We ran MS2 on PbSb [Fm-3m] and found that its volume of the conventional unit cell (Z = 4) is 241.4 Å³ and its volume per atom is 30.18 Å³.
When CoFeCaAs2 [I-4m2] is calculated with MACE-MPA-0 (machine-learned potential) (remark: doubtful: it relaxed to a cell whose proportions differ from the given one's by over 8%), the volume of the conventional unit cell (Z = 2) is 162.5 Å³ and the volume per atom is 16.25 Å³.